First-principles data

Crystal & Symmetry & System & Method & Remark & Result \\
\hline
AsCdPSi & I212121 & - & GW (G₀W₀@r2SCAN) & - & calculated band-gap energy 1.97 eV \\
Br6TiTl3 & P21/c & - & r2SCAN+U+rVV10 & - & bromine 4p band centre (filled states only, valence band top at zero) -2.41 eV \\
AgBi5Se8 & F-43m & - & DFT-HSE06 & - & high-frequency relative permittivity 11.0; RI 3.32; double refraction 0.000; below-bandgap Fresnel reflectance 0.288; electronic polarisability 79.9 Å³ per formula unit \\
CaGe2Ni & Cmcm & - & r2SCAN, from the Fermi surface & - & mean plasma frequency 4.79 eV \\
HgSc2Se4 & Fd-3m & - & r2SCAN+rVV10 & - & electric field gradient (EFG) Vzz at mercury nuclei 0.00 ×10²¹ V/m²; electric field gradient (EFG) Vzz at scandium nuclei -0.084 ×10²¹ V/m²; EFG asymmetry parameter η at the Sc site 0.00; Sc quadrupolar coupling magnitude 0.449 MHz; highest Sc NQR frequency 0.096 MHz; electric field gradient (EFG) Vzz at selenium nuclei 16.0 ×10²¹ V/m² \\
BaGe2P2 & P42mc & V(P) center & r2SCAN with HSE06 band edges & - & E_ZPL (electron capture, initial charge +1) 0.70 eV; Franck–Condon shift for electron capture at charge +1 0.21 eV; average phonon energy ⟨ħω⟩ for electron trapping at a defect of charge +1 20 meV; lower-bound Huang-Rhys factor for capture of an electron by the defect with charge +1 10.6; classical activation energy for non-radiative electron capture by a centre of charge +1 0.28 eV; peak photon energy emitted if electron capture by the +1 charge state is radiative 0.49 eV \\
cubic HfO2(111) with a MoB2(01-12) overlayer & - & - & r2SCAN+rVV10 & this method failed a lab check: work of separation & work of separation 1.88 J/m² \\
Cu8Zn3 & C2/m & - & DFT-r2SCAN & - & reflectance at a wavelength of 450 nm 45 %; reflectance at a wavelength of 550 nm 80 %; reflectance at a wavelength of 633 nm 94 %; reflectance at a wavelength of 650 nm 95 % \\
C49 Si2Ti & Cmcm & - & DFT-PBEsol & without LO-TO splitting & maximum zone-center phonon frequency (no LO-TO splitting) 466 1/cm \\
Ru5Ti2W & Fmm2 & with the lattice vectors of WMo2Ru5 & DFT-HSE06 & - & calculated band-gap energy 0.00 eV \\
HfMgO6W & P42nm & - & DFT-r2SCAN & - & electric field gradient (EFG) Vzz at magnesium nuclei 0.40 ×10²¹ V/m²; EFG asymmetry parameter η at the Mg site 0.64; Mg quadrupolar coupling magnitude 1.92 MHz; highest Mg NQR frequency 0.540 MHz; electric field gradient (EFG) Vzz at hafnium nuclei 11.8 ×10²¹ V/m²; EFG asymmetry parameter η at the Hf site 0.09 \\
AgCu2La3 & P4/mmm & - & DFT-r2SCAN & - & ε2^inter(0.5 eV) 44; ε2^inter(0.75 eV) 27; ε2^inter(1 eV) 20; ε2^inter(1.25 eV) 17; ε2^inter(1.5 eV) 16; ε2^inter(2 eV) 12 \\
Pt2CoAl3 & P4/mmm & - & DFT-HSE06 & - & atomic volume 13.3 Å^3/atom \\
Mo5Si2Ti & P-4m2 & - & DFT-r2SCAN & - & small-sphere absorption in water over the 400–700 nm range 8.4 μm²/μm³; small-sphere absorption in water over the 700–1350 nm range 3.3 μm²/μm³ \\
Mg14NiCoO16 & P4/mmm & - & DFT-HSE06 & - & maximum absolute local magnetic moment on Co (atomic-sphere integration) 2.60 μB; maximum absolute local magnetic moment on Ni (atomic-sphere integration) 1.69 μB \\
Ho3Ir & Pnma & - & DFT-r2SCAN & - & maximum ρλ over the transport axes 31.7 ×10⁻¹⁶ Ω m² \\